DFT results

Calculations on Ag$_2$GeS$_3$SeSr (space group No. 3) with HSE06 yield a volume of the conventional unit cell (16 atoms) of 378.3 Å³.
Calculations on MnPbSnZr$_6$ (space group No. 174) with PBEsol yield a volume of the conventional unit cell of 189.5 Å³ and a number of formula units Z of 1.